Simulation summary

monoclinic B6N6H10 (C2/c, No. 15) by r2SCAN + SOC => VB spin splitting 0.00 meV, linear spin-splitting coefficient for holes 0.00 eV Å, magnitude of the conduction-band spin splitting 0.00 meV, spin-splitting coefficient α_CB 0.00 eV Å
La3Sb2N (Pnma) by r2SCAN+rVV10 => volume 30.4 Å3/atom
rhombohedral Ac2InWO3N3 (R3, No. 146) by r2SCAN meta-GGA => E_form -1.98 eV/atom
Cr2IrB2 (Pnnm) by r2SCAN meta-GGA => Cr 3d PDOS per atom integrated over occupied states 5.0, occupied Cr 3d band center relative to the Fermi level -2.46 eV, Ir 5d PDOS per atom integrated over occupied states 7.8, occupied Ir 5d band center relative to the Fermi level -3.98 eV, B 2p PDOS per atom integrated over occupied states 2.6, occupied B 2p band center relative to the Fermi level -5.02 eV
tetragonal ordered Hf0.8Ti0.2N (I4/m, No. 87), (100) slab, terminated by half a layer of TiN over HfN by r2SCAN meta-GGA => sphere-integrated magnetisation of the outermost titanium atoms 0.37 μB
trigonal Ti8In2C3N3 (P-3m1, No. 164) by r2SCAN meta-GGA => Ti 3d partial density of states at the Fermi level per eV per Ti atom 0.61, In 5s partial density of states at the Fermi level per eV per In atom 0.019, In 5p partial density of states at the Fermi level per eV per In atom 0.12, C 2p partial density of states at the Fermi level per eV per C atom 0.027, N 2p partial density of states at the Fermi level per eV per N atom 0.049
triclinic sodium copper gold bromide (Na2CuAuBr6) (P1, No. 1) by r2SCAN+rVV10 => V_zz at the Cu nucleus -3.94 ×10²¹ V/m², EFG asymmetry parameter η at the Cu site 0.63, size of the Cu NMR quadrupolar coupling C_Q 21.0 MHz, frequency of the uppermost Cu NQR line 11.2 MHz
tetragonal intermetallic W2NbAl5 (I4/mmm, No. 139) by HSEsol => theoretical bandgap energy 0.00 eV
monoclinic copper neptunium chloride (CuNpCl5) (C2/c, No. 15) by r2SCAN+rVV10 shifted to the HSE06 gap => theoretical absorption onset energy minus bandgap 0.05 eV, direct absorption edge (α = 10 μm⁻¹) 2.00 eV, linear absorption coefficient (direct transitions, 589 nm) 23 per μm, η_max of an ideal 0.5 μm thick solar cell (direct transitions only) 24.8 %
orthorhombic intermetallic CoNiPt2 (Pmmm, No. 47) by r2SCAN meta-GGA => site-projected magnetic moment of Co 2.23 μB, site-projected magnetic moment of Ni 0.97 μB, site-projected magnetic moment of Pt 0.38 μB
orthorhombic silver copper sulfide (AgCuS) (Cmcm, No. 63), missing Ag atom (VAg) by HSE06 hybrid DFT => (-/0) CTL above the VBM 0.04 eV, (-/0) CTL below the CBM 0.98 eV
La4Zn2O (I4/mmm) by r2SCAN meta-GGA (remark: metallic, and in good metals electrons carry most of the heat) => κ_e (Wiedemann–Franz, 300 K) 14 W m⁻¹ K⁻¹, Pugh's ductility index (B/G) 2.58, v_l 3.77 km s⁻¹, shear wave velocity 1.90 km s⁻¹, average speed of sound 2.13 km s⁻¹, Debye temperature 212 K, minimum lattice thermal conductivity 0.47 W m⁻¹ K⁻¹
WTe3Se8 (R-3m) by r2SCAN+rVV10 => theoretical density 6.101 g/cm³, ⟨d_NN⟩ 2.645 Å, a-axis length 7.890 Å, c-axis lattice parameter 18.15 Å, mean interatomic distance between tellurium and its 6 nearest neighbouring atoms 2.811 Å, mean interatomic distance between tungsten and its 6 nearest neighbouring atoms 2.529 Å
trigonal Bi3Te2Se (P-3m1, No. 164) by r2SCAN+rVV10 => theoretical band gap in the presence of spin-orbit coupling 0.00 eV
orthorhombic gadolinium iridium germanide (GdIrGe) (Pnma, No. 62) by r2SCAN, with independent particles => optical constant k of the film at 193 nm 2.01, thin-film refractive index (n) at λ = 193 nm 1.95, thickness giving an optical density (OD) of 3 at a wavelength of 193 nm 53 nm
amorphous HfO2, C on Hf's site by HSE06 hybrid DFT (remark: this method missed its lab check; a learned potential made the glass) => standard deviation over sites of the vertical charge transition level above the VBM, charge -1 to 0 0.87 eV, standard deviation over sites of the vertical charge transition level above the VBM, charge -2 to -1 0.56 eV
cubic intermetallic TbGa3 (Pm-3m, No. 221) by r2SCAN meta-GGA => theoretical density 7.99 g/cm³, N(E_F) 0.419 per eV per atom
Fm-3m Mg2Ge(110) on P212121 Ag2SiO3(011) by r2SCAN+rVV10 with HSE06 band edges => valence band offset (Mg2Ge relative to Ag2SiO3) 1.81 eV, conduction band offset (Mg2Ge relative to Ag2SiO3) 0.210 eV
monoclinic sodium rhodium neptunium sulfide (Na2Rh2NpS6) (C2/m, No. 12) by r2SCAN meta-GGA => Bader partial charge averaged over Na sites 0.86 e, Bader partial charge averaged over Rh sites 0.60 e, Bader partial charge averaged over Np sites 1.97 e, Bader partial charge averaged over S sites -0.82 e
orthorhombic TlI(001)/cubic BeTe(110) interface by r2SCAN+rVV10 with HSE06 band edges => valence band offset (TlI relative to BeTe) -1.28 eV, conduction band offset (TlI relative to BeTe) -1.42 eV
rhombohedral lithium tantalum niobium oxide (Li2TaNbO6) (R3, No. 146), conduction electrons by r2SCAN + SOC => S at carrier concentration 1e+18 cm⁻³ and T = 300 K -715 μV K⁻¹, S at carrier concentration 1e+19 cm⁻³ and T = 300 K -517 μV K⁻¹, S at carrier concentration 1e+20 cm⁻³ and T = 300 K -323 μV K⁻¹, S at carrier concentration 1e+21 cm⁻³ and T = 300 K -149 μV K⁻¹
NiCrO4 (P2/c) by HSE06 hybrid DFT => E_form -1.24 eV/atom
tetragonal intermetallic FeRuRh2 (I4/mmm, No. 139) by r2SCAN meta-GGA => Bader partial charge averaged over Fe sites 0.68 e, Bader partial charge averaged over Ru sites -0.03 e, Bader partial charge averaged over Rh sites -0.32 e
monoclinic BaAsS2 (P21/c, No. 14), conduction electrons by r2SCAN + SOC => peak relaxation-time-normalized power factor at 300 K 8.6 ×10¹⁰ W/(m K² s), peak relaxation-time-normalized power factor at 600 K 18 ×10¹⁰ W/(m K² s), peak relaxation-time-normalized power factor at 900 K 26 ×10¹⁰ W/(m K² s)